DFT results

## ScGaN2 (R-3m)
DFT (r2SCAN) results
cell volume per atom: 10 Å3/atom